Simulation summary

Task: estimate the HSE06 result for monoclinic Na2SrCeCl8 (#10).
Answer: calculated E_gap 2.1 eV

Task: estimate the PBEsol+U result for hexagonal Y3PdIn5 (#189).
Answer: electronic density of states near the Fermi level (within about 0.4 eV) 0.346 states/eV per atom